Computed values

We ran r2SCANh on monoclinic NiB2O4 (nickel metaborate) (C2/c, No. 15) and found that its band gap by r2SCANh is 4.68 eV and its excess of the least direct gap over the band gap by r2SCANh is 0.05 eV.